Calculated properties

crystal, symmetry, method, remark, result
W2Ti2CuAl3, P4mm, PBEsol, -, cell volume 119.3 Å³; number of atoms in the cell 8
K4WGeP4, I222, r2SCAN+rVV10, -, cell volume 582.6 Å³; number of formula units Z 2
AuAg9In2, Cmmm, PBE, -, cell volume 446.4 Å³; number of atoms in the cell 24
GaAlNAs, Pmn21, vdW-DF3-opt2, -, cell volume 126.3 Å³; number of atoms in the cell 8; volume per atom 15.79 Å³
MgNi4Ga3, R-3m, r2SCAN, -, cell volume (hexagonal axes) 294.2 Å³; number of atoms in the cell 24
BaSrTi2O6, Fm-3m, r2SCAN, -, cell volume 495.8 Å³; number of atoms in the cell 40
Mn3Al2Si4, C222, r2SCAN, -, cell volume (Z = 2) 213.5 Å³
cubic perovskite CsHgF3, Pm-3m, PET-MAD-S 1.6 (machine-learned potential), -, cell volume 96.47 Å³; number of atoms in the cell 5; volume per atom 19.29 Å³
Hf4Zn2In5, P2/m, r2SCAN, -, cell volume (Z = 1) 224.0 Å³; volume per atom 20.36 Å³
Ca3MgO4, Pm-3m, PET-OMAD-S (machine-learned potential), -, cell volume 101.3 Å³; number of formula units Z 1
cubic perovskite CaZrO3, -, WC, -, cell volume 68.46 Å³; number of formula units Z 1
Rh3NiAl4, P4/mmm, HISS+SOC, -, cell volume (8 atoms) 101.0 Å³; volume per atom 12.62 Å³
Hf2RuAl3, P63/mmc, rSCAN, -, cell volume 199.3 Å³; number of atoms in the cell 12
K2TaNbO6, Fm-3m, PBE, -, cell volume 522.5 Å³; number of formula units Z 4
Pd3Au2In2, C2/m, r2SCAN, -, cell volume 240.4 Å³; number of atoms in the cell 14
half-Heusler LuPtBi, F-43m, optB86b-vdW, -, cell volume 290.8 Å³; number of atoms in the cell 12
As2Te5, Fdd2, r2SCAN, doubtful: it relaxed to a cell whose proportions differ from the given one's by over 8%, cell volume (56 atoms) 2444 Å³
Li2IBr·2H2O, Pmm2, r2SCAN+rVV10, -, cell volume 138.5 Å³; number of atoms in the cell 10
YCu, Pm-3m, r2SCAN, -, cell volume (Z = 1) 41.57 Å³; volume per atom 20.79 Å³
GaB2Sb3, P3m1, PET-OMAD-S (machine-learned potential), -, cell volume 125.6 Å³; number of formula units Z 1
KBC7, P-6m2, r2SCAN, -, cell volume 117.9 Å³; number of atoms in the cell 9
LiCu3, Pm-3m, mBEEF, -, cell volume 45.74 Å³; number of atoms in the cell 4; volume per atom 11.43 Å³
SrCaZnBiAs, Pnma, HSE06, -, cell volume (20 atoms) 561.6 Å³; volume per atom 28.08 Å³
Sc4AlGaN6, C2/m, PBE, -, cell volume (24 atoms) 256.5 Å³; volume per atom 10.69 Å³